r²SCAN+U predicts that InV5O12 [C2/c] has a net magnetic moment of 0.00 μB per atom.

DFT-r2SCAN gives CsW2O6 [Fd-3m] a net magnetic moment of 0.11 μB per atom.

DFT-HSE06 predicts that HNiOF [R3m] (spins up-up-down-down) has a net magnetic moment of 0.00 μB per atom.

r²SCAN+rVV10 predicts that Tl4PuS4 [C2/m] has a net magnetic moment of 0.44 μB per atom.

r²SCAN+SOC predicts that the (110) surface of CrTaC2 [P4/mmm] (8.6 Å film) (remark: doubtful) has a net magnetic moment of 0.58 μB per atom.

DFT-r2SCAN gives Co3Pd4 [C2/m] a net magnetic moment of 1.07 μB per atom.

DFT (LDA) predicts that TaMn2Ga [P4/mmm] (+3.6% biaxial strain in the (001) plane, other dimensions held) has a net magnetic moment of 0.47 μB per atom.

r²SCAN+U predicts that MgFe5V6O24 [P-1] (remark: the magnetic order is undecided) has a net magnetic moment of 0.11 μB per atom.

HISS gives the (001) surface of MnFeGe [Pnma] (11.2 Å film) a net magnetic moment of 2.09 μB per atom.

DFT-HSE06 gives Mo3InO9 [P6mm] a net magnetic moment of 0.08 μB per atom.

DFT-r2SCAN predicts that hexagonal CrSi2 has a net magnetic moment of 0.00 μB per atom.

DFT-r2SCAN predicts that MnPt4 [I4/m] has a net magnetic moment of 0.00 μB per atom.

r²SCAN+rVV10 predicts that La2CoSb3 [Pnma] has a net magnetic moment of 0.00 μB per atom.

DFT-r2SCAN gives CoNi4Ga5 [P4/mmm] a net magnetic moment of 0.08 μB per atom.

DFT-r2SCAN predicts that SnSbTe3 [P2_1/m] has a net magnetic moment of 0.00 μB per atom.

DFT-HSE06 gives Sc3Ga5O12 [P2_1/m] a net magnetic moment of 0.00 μB per atom.

mBJ gives AgMn2InTe4 [I-42m] (+1.5% biaxial strain in the (001) plane, other dimensions held) a net magnetic moment of 0.00 μB per atom.

DFT-HSE06 gives Ti2VO4 [Fdd2] a net magnetic moment of 0.71 μB per atom.

r²SCAN+rVV10 gives (NH4)2PuCl6 [Fm-3m] a net magnetic moment of 0.00 μB per atom.

DFT-r2SCAN predicts that CoInSn2 [P4/nmm] (remark: the magnetic order is undecided) has a net magnetic moment of 0.00 μB per atom.

DFT-r2SCAN predicts that MgTi4Co5 [P4/mmm] has a net magnetic moment of 0.33 μB per atom.

DFT-PBEsol gives RhCo4Ga5 [P4/mmm] (uniaxial strain ∥ [001]: +1%, transverse dimensions constant) a net magnetic moment of 0.06 μB per atom.

DFT-r2SCAN gives Hf3Os2InBi [I4/mmm] a net magnetic moment of 0.00 μB per atom.

r²SCAN+rVV10 gives KAgHfTe3 [P21/m] a net magnetic moment of 0.00 μB per atom.